r²SCAN+D3(BJ)-ATM run on VNO2F6 in Cmmm, orthorhombic finished: cell volume = 247.2 Å³, number of formula units Z = 2
DFT-r2SCAN run on MgAg2O3 in I-4m2, tetragonal finished: cell volume (Z = 2) = 164.2 Å³
revPBE run on Nb2SiN in P4/mmm finished: cell volume = 57.00 Å³, number of formula units Z = 1
DFT-PBE run on OsTa3Zr2Si2 in P4/mmm, tetragonal finished: cell volume (Z = 2) = 288.3 Å³, volume per atom = 18.02 Å³
DFT-PBE run on HfNiO3 in R-3, rhombohedral finished: cell volume (hexagonal axes) = 345.6 Å³, number of formula units Z = 6
MACE-MPA-0 (machine-learned potential) run on MoW2Ta in Imm2, orthorhombic finished: cell volume = 131.2 Å³, number of formula units Z = 2
DFT-r2SCAN run on Au5Sn in P-1 finished: cell volume = 110.6 Å³, number of atoms in the cell = 6
DFT-PBEsol run on Ni3Co3FeMn in P4mm, tetragonal finished: cell volume (Z = 1) = 84.50 Å³
DFT-r2SCAN run on Zn3Pt in Pm-3m, cubic finished: cell volume (Z = 1) = 55.88 Å³
DFT-PBEsol run on FeTi4S8 in F-43m, cubic finished: cell volume (Z = 4) = 940.7 Å³
PET-MAD-S 1.6+D3(BJ) (machine-learned potential) run on tetradymite-type Bi2Te2Se finished: cell volume (hexagonal axes) = 488.8 Å³, number of formula units Z = 3, volume per atom = 32.59 Å³
DFT (LDA) run on K3Br2ClF6 in C2/m finished: cell volume = 517.9 Å³, number of formula units Z = 2
SevenNet-l3i5 (machine-learned potential) run on Ru3Ir in Pm-3m, cubic finished: cell volume = 56.67 Å³, number of formula units Z = 1
DFT-r2SCAN run on CsCaCO3F in P-6m2, hexagonal finished: cell volume (7 atoms) = 113.0 Å³
DFT-PBEsol run on InAl5As6 in P31m, trigonal finished: cell volume = 283.3 Å³, number of formula units Z = 1
RPBE run on Sn2Ge3Si3 in P3m1 finished: cell volume = 208.1 Å³, number of atoms in the cell = 8, volume per atom = 26.02 Å³
r²SCAN+D4 run on MgSiSb2 in Pna2_1, orthorhombic finished: cell volume = 480.6 Å³, number of formula units Z = 4
DFT-PBE run on Ti4ScC5 in I4/m, tetragonal finished: cell volume (20 atoms) = 212.0 Å³
DFT-r2SCAN run on Cr2CaS4 in Fd-3m, cubic finished: cell volume (56 atoms) = 1172 Å³, volume per atom = 20.93 Å³
DFT-r2SCAN run on CdFrI3 in Pm-3m, cubic finished: cell volume (Z = 1) = 215.6 Å³
DFT-r2SCAN run on Cu2Mn in Pmma, orthorhombic finished: cell volume = 595.7 Å³, number of formula units Z = 16
optB88-vdW run on zinc blende TaC finished: cell volume (Z = 4) = 112.1 Å³, volume per atom = 14.01 Å³
r²SCAN+D3(BJ) run on Cu2PS4 in I-42m, tetragonal finished: cell volume (Z = 2) = 262.6 Å³, volume per atom = 18.76 Å³
DFT-r2SCAN run on VLi3S4 in I-42m, tetragonal finished: cell volume = 328.8 Å³, number of formula units Z = 2